Simulation summary

Crystal	Theory	Result
P-3m1 CaI2(0001) on P-3m1 MgBr2(0001)	r2SCAN+rVV10	work of separation 0.150 J/m²; shortest distance across 3.80 Å; interface dipole 0.0432 eV
Fm-3m Ir(111) on Pm-3m RuAl(111)	r2SCAN+rVV10	work of separation 4.91 J/m²; shortest distance across 2.37 Å; contact potential 0.93 eV